Simulation summary

| formula | symmetry | method | remark | heat of formation [eV per atom] |
|---|---|---|---|---|
| CaCd15Zn16Se32 | I-4m2 | HSEsol | - | -0.81 |
| Ca3Au2 | P4/mbm | r2SCAN | - | -0.73 |
| K2N2O5 | P1, no. 1 | r2SCAN | - | -1.01 |
| InHf2P | R3m, no. 160 | r2SCAN | - | -0.82 |
| ordered Sn0.2Ge0.8 | I4_1/a, no. 88 | rMS-RPBEl | doubtful: it includes the strain energy of another functional's geometry | 0.03 |
| Y2BaF8 | C2/m, no. 12 | r2SCAN+rVV10 | - | -4.48 |
| K2NiCoH6 | P-3m1 | r2SCAN+rVV10 | doubtful: it includes the strain energy of another functional's geometry | -0.24 |
| Ni3Ag7 | C2/m, no. 12 | MACE-MPA-0 (machine-learned potential) | - | 0.21 |